crystal; symmetry; method; result; experiment
Sc5As4Te; Immm, No. 71; DFT (r2SCAN); "vibrational contribution to the entropy at 50 K 23 J/(mol K); vibrational contribution to the entropy at 100 K 94 J/(mol K); vibrational contribution to the entropy at 200 K 224 J/(mol K); vibrational contribution to the entropy at 298 K 315 J/(mol K); vibrational contribution to the entropy at 600 K 483 J/(mol K); vibrational contribution to the entropy at 1000 K 609 J/(mol K)"; -
Zn2VO3(PO4); Cm, No. 8; DFT (r2SCAN); "vibrational contribution to the entropy at 50 K 19 J/(mol K); vibrational contribution to the entropy at 100 K 59 J/(mol K); vibrational contribution to the entropy at 200 K 143 J/(mol K); vibrational contribution to the entropy at 298 K 212 J/(mol K); vibrational contribution to the entropy at 600 K 367 J/(mol K); vibrational contribution to the entropy at 1000 K 497 J/(mol K)"; -
Fe3ZnC; R-3m, No. 166; DFT (r2SCAN); "vibrational contribution to the entropy at 50 K 7.0 J/(mol K); vibrational contribution to the entropy at 100 K 33.0 J/(mol K); vibrational contribution to the entropy at 200 K 84.0 J/(mol K); vibrational contribution to the entropy at 298 K 122.5 J/(mol K); vibrational contribution to the entropy at 600 K 200.5 J/(mol K); vibrational contribution to the entropy at 1000 K 262.0 J/(mol K)"; -
NdMnSbO; P4/nmm; DFT (r2SCAN); "vibrational contribution to the entropy at 50 K 16.0 J/(mol K); vibrational contribution to the entropy at 100 K 46.4 J/(mol K); vibrational contribution to the entropy at 200 K 96.0 J/(mol K); vibrational contribution to the entropy at 298 K 130.4 J/(mol K); vibrational contribution to the entropy at 600 K 196.8 J/(mol K); vibrational contribution to the entropy at 1000 K 246.8 J/(mol K)"; -
K3O(NO2); I4cm, No. 108; DFT (r2SCAN); "vibrational contribution to the entropy at 50 K 31.5 J/(mol K); vibrational contribution to the entropy at 100 K 89.6 J/(mol K); vibrational contribution to the entropy at 200 K 174.3 J/(mol K); vibrational contribution to the entropy at 298 K 231.0 J/(mol K); vibrational contribution to the entropy at 600 K 339.5 J/(mol K); vibrational contribution to the entropy at 1000 K 424.2 J/(mol K)"; -
Li7UO6; R3, No. 146; r2SCAN+U; "vibrational contribution to the entropy at 100 K 41 J/(mol K); vibrational contribution to the entropy at 200 K 133 J/(mol K); vibrational contribution to the entropy at 298 K 224 J/(mol K); vibrational contribution to the entropy at 600 K 431 J/(mol K); vibrational contribution to the entropy at 1000 K 601 J/(mol K)"; -
Rh2O3(II) (Rh2O3); -; DFT (r2SCAN); "vibrational contribution to the entropy at 50 K 2.0 J/(mol K); vibrational contribution to the entropy at 100 K 12.5 J/(mol K); vibrational contribution to the entropy at 200 K 43.0 J/(mol K); vibrational contribution to the entropy at 298 K 73.5 J/(mol K); vibrational contribution to the entropy at 600 K 145.5 J/(mol K); vibrational contribution to the entropy at 1000 K 205.5 J/(mol K)"; -
HfTi2Pt4Sb4; I-42m, No. 121; DFT (r2SCAN); "vibrational contribution to the entropy at 50 K 44 J/(mol K); vibrational contribution to the entropy at 100 K 140 J/(mol K); vibrational contribution to the entropy at 200 K 292 J/(mol K); vibrational contribution to the entropy at 298 K 393 J/(mol K); vibrational contribution to the entropy at 600 K 580 J/(mol K); vibrational contribution to the entropy at 1000 K 718 J/(mol K)"; -
alpha-Be3N2; -; DFT (r2SCAN); "vibrational contribution to the entropy at 50 K 0.0 J/(mol K); vibrational contribution to the entropy at 100 K 1.5 J/(mol K); vibrational contribution to the entropy at 200 K 13.0 J/(mol K); vibrational contribution to the entropy at 298 K 32.0 J/(mol K); vibrational contribution to the entropy at 600 K 91.0 J/(mol K); vibrational contribution to the entropy at 1000 K 147.0 J/(mol K)"; standard entropy = 33.4 J/(mol K) (298 K)
rhombohedral NdOF; -; DFT (r2SCAN); "vibrational contribution to the entropy at 50 K 4.2 J/(mol K); vibrational contribution to the entropy at 100 K 17.7 J/(mol K); vibrational contribution to the entropy at 200 K 46.8 J/(mol K); vibrational contribution to the entropy at 298 K 70.2 J/(mol K); vibrational contribution to the entropy at 600 K 118.2 J/(mol K); vibrational contribution to the entropy at 1000 K 155.4 J/(mol K)"; -
MgTa2S4; Imm2, No. 44; DFT (r2SCAN); "vibrational contribution to the entropy at 50 K 11.2 J/(mol K); vibrational contribution to the entropy at 100 K 44.1 J/(mol K); vibrational contribution to the entropy at 200 K 115.5 J/(mol K); vibrational contribution to the entropy at 298 K 172.9 J/(mol K); vibrational contribution to the entropy at 600 K 286.3 J/(mol K); vibrational contribution to the entropy at 1000 K 373.8 J/(mol K)"; -
NASICON-type BaTi4(PO4)6; -; DFT (r2SCAN); "vibrational contribution to the entropy at 50 K 38 J/(mol K); vibrational contribution to the entropy at 100 K 136 J/(mol K); vibrational contribution to the entropy at 200 K 360 J/(mol K); vibrational contribution to the entropy at 298 K 560 J/(mol K); vibrational contribution to the entropy at 600 K 1026 J/(mol K); vibrational contribution to the entropy at 1000 K 1432 J/(mol K)"; -